First-principles data

With DFT (r2SCAN), we obtain for HfMn2 (space group P63/mmc) a mean Bader charge (Hf) of 1.15 e and a mean Bader charge (Mn) of -0.58 e.
With DFT (r2SCAN), we obtain for Sr2CaPd2Pt7 (space group R-3m, #166) a unscreened plasma energy of free electrons of 3.49 eV, a least unscreened plasma energy over polarisations of 1.81 eV, a plasmonic quality −ε1/ε2 at 633 nm of 0.48, a sunlight absorbed by an opaque piece of 36 %, a daylight through a 10 nm film of 23 % and a width of hyperbolic range of 0.00 eV.
With DFT (r2SCAN), we obtain for CsRbSb2O4 (space group C2, #5) a nearest neighbours (Sb–O) of 1.97 Å, a nearest neighbours (Rb–O) of 2.89 Å and a nearest neighbours (Cs–O) of 2.94 Å.
Calculations on Na2CaZrSe4 (space group P2/m, #10) with r²SCAN+rVV10 yield an electrons per atom (filled shells, Zr 4d) of 2.6, an electrons per atom (filled shells, Se 4p) of 5.0 and a band centre from the valence band top (filled shells, Se 4p) of -1.99 eV.